DFT results

crystal, space group, system, theory, result
monoclinic Ga2S3, -, temperature: 300 K, DFT (r2SCAN), cubic forces at classical thermal displacements percent of harmonic 17; four phonon percent of heat carrying phonons scattering 11; tunnelling percent of conductivity 1
K4ZnAs2, R-3m, at 300 K, r²SCAN+rVV10, cubic forces at classical thermal displacements percent of harmonic 27; four phonon percent of heat carrying phonons scattering 11; tunnelling percent of conductivity 9
MgTi2O2(PO4)2, P21/c, at 600 K, DFT (r2SCAN), cubic forces at classical thermal displacements percent of harmonic 18; four phonon percent of heat carrying phonons scattering 15; tunnelling percent of conductivity 29
α-Si3N4, P31c, temperature: 300 K, DFT (r2SCAN), cubic forces at classical thermal displacements percent of harmonic 11; four phonon percent of heat carrying phonons scattering 2; tunnelling percent of conductivity 0.00
cubic Ba1 F8 Sr3, Pm-3m, temperature: 300 K, DFT (r2SCAN), cubic forces at classical thermal displacements percent of harmonic 21; four phonon percent of heat carrying phonons scattering 8; tunnelling percent of conductivity 6
orthorhombic Ca1 S4 Tm2, Pnma, temperature: 600 K, DFT (r2SCAN), cubic forces at classical thermal displacements percent of harmonic 25; four phonon percent of heat carrying phonons scattering 8; tunnelling percent of conductivity 13
monoclinic As3 Ba2 Zn2, C2/m, temperature: 300 K, r²SCAN+rVV10, cubic forces at classical thermal displacements percent of harmonic 22; four phonon percent of heat carrying phonons scattering 7; tunnelling percent of conductivity 9
tetragonal Ge1 Ni1 O4 Zn1, P4_122, temperature: 600 K, r²SCAN+U, cubic forces at classical thermal displacements percent of harmonic 20; four phonon percent of heat carrying phonons scattering 6; tunnelling percent of conductivity 8
trigonal Hf1 O6 Sb1 Y1, P-31c, temperature: 600 K, DFT (r2SCAN), cubic forces at classical thermal displacements percent of harmonic 20; four phonon percent of heat carrying phonons scattering 6; tunnelling percent of conductivity 11
cubic N4 Ti3 Zr1, Pm-3m, temperature: 300 K, DFT (r2SCAN), cubic forces at classical thermal displacements percent of harmonic 12; four phonon percent of heat carrying phonons scattering 11; tunnelling percent of conductivity 2
rhombohedral Li1 O6 Ru1 Sr3, R-3c, temperature: 300 K, DFT (r2SCAN), cubic forces at classical thermal displacements percent of harmonic 16; four phonon percent of heat carrying phonons scattering 13; tunnelling percent of conductivity 15
rhombohedral Ba1 Ca2 O8 V2, R-3, temperature: 600 K, DFT (r2SCAN), cubic forces at classical thermal displacements percent of harmonic 21; four phonon percent of heat carrying phonons scattering 22; tunnelling percent of conductivity 40
monoclinic Ag2 O7 P2, C2/c, temperature: 300 K, DFT (r2SCAN), cubic forces at classical thermal displacements percent of harmonic 14; four phonon percent of heat carrying phonons scattering 30; tunnelling percent of conductivity 13
alpha-Ti, -, temperature: 300 K, DFT (r2SCAN), cubic forces at classical thermal displacements percent of harmonic 15; four phonon percent of heat carrying phonons scattering 5; tunnelling percent of conductivity 1
trigonal B12 H12 Sr1, P31c, temperature: 300 K, DFT (r2SCAN), cubic forces at classical thermal displacements percent of harmonic 15
trigonal O6 Sc1 Te1 Y1, P-31c, temperature: 600 K, DFT (r2SCAN), cubic forces at classical thermal displacements percent of harmonic 19; four phonon percent of heat carrying phonons scattering 6; tunnelling percent of conductivity 10
MnF4, I41/a, at 300 K, r²SCAN+U, cubic forces at classical thermal displacements percent of harmonic 17; four phonon percent of heat carrying phonons scattering 19; tunnelling percent of conductivity 20
chalcostibite CuSbS2, Pnma, at 300 K, r²SCAN+rVV10, cubic forces at classical thermal displacements percent of harmonic 22; four phonon percent of heat carrying phonons scattering 15; tunnelling percent of conductivity 4
Sr3YFeO6, R-3c, at 300 K, r²SCAN+U, cubic forces at classical thermal displacements percent of harmonic 14; four phonon percent of heat carrying phonons scattering 6; tunnelling percent of conductivity 11
CsSm2CuSe4, Cmcm, at 300 K, r²SCAN+rVV10, cubic forces at classical thermal displacements percent of harmonic 22; four phonon percent of heat carrying phonons scattering 10; tunnelling percent of conductivity 7
α-NaAlO2, R-3m, at 300 K, DFT (r2SCAN), cubic forces at classical thermal displacements percent of harmonic 13; four phonon percent of heat carrying phonons scattering 7; tunnelling percent of conductivity 1
tetragonal Ga2 Se4 Te1, I4/m, temperature: 600 K, r²SCAN+rVV10, cubic forces at classical thermal displacements percent of harmonic 24; four phonon percent of heat carrying phonons scattering 14; tunnelling percent of conductivity 5
KLiYF5, P21/c, at 300 K, DFT (r2SCAN), cubic forces at classical thermal displacements percent of harmonic 21; four phonon percent of heat carrying phonons scattering 12; tunnelling percent of conductivity 29
tetragonal O6 Ru1 Sb1 Sc1, P4_2nm, temperature: 600 K, DFT (r2SCAN), cubic forces at classical thermal displacements percent of harmonic 19; four phonon percent of heat carrying phonons scattering 6; tunnelling percent of conductivity 7
CaPtF6, P-31c, at 300 K, DFT (r2SCAN), cubic forces at classical thermal displacements percent of harmonic 17; four phonon percent of heat carrying phonons scattering 26; tunnelling percent of conductivity 22
triclinic Ga1 In1 S1 Se3 Zn1, P1, temperature: 600 K, r²SCAN+rVV10, cubic forces at classical thermal displacements percent of harmonic 27; four phonon percent of heat carrying phonons scattering 16; tunnelling percent of conductivity 3
orthorhombic RuB2, -, temperature: 600 K, DFT (r2SCAN), cubic forces at classical thermal displacements percent of harmonic 19; four phonon percent of heat carrying phonons scattering 10; tunnelling percent of conductivity 1
monoclinic Mn1 O4 Ta1, C2/m, temperature: 600 K, r²SCAN+U, cubic forces at classical thermal displacements percent of harmonic 20; four phonon percent of heat carrying phonons scattering 11; tunnelling percent of conductivity 17
YSiBO5, P31, at 300 K, DFT (r2SCAN), cubic forces at classical thermal displacements percent of harmonic 12; four phonon percent of heat carrying phonons scattering 9; tunnelling percent of conductivity 14
K2SnO2, P212121, at 300 K, DFT (r2SCAN), cubic forces at classical thermal displacements percent of harmonic 23; four phonon percent of heat carrying phonons scattering 12; tunnelling percent of conductivity 18
tetragonal Al4 As2 Ba1 O12, I4/m, temperature: 300 K, DFT (r2SCAN), cubic forces at classical thermal displacements percent of harmonic 11; four phonon percent of heat carrying phonons scattering 2; tunnelling percent of conductivity 5
orthorhombic Cu1 Mn1 S4 V1, Imma, temperature: 600 K, DFT (r2SCAN), cubic forces at classical thermal displacements percent of harmonic 28; four phonon percent of heat carrying phonons scattering 12; tunnelling percent of conductivity 11